First-principles data

1. a-(ZnO)0.597(MgO)0.298(Al2O3)0.105: r²SCAN (remark: a learned potential made the glass) static dielectric constant 10.9
2. OsRb2F6 [Fm-3m], (110) surface plane, 12.2 Å film: r2SCAN+D3(BJ)-ATM magnetic moment 0.2 μB per atom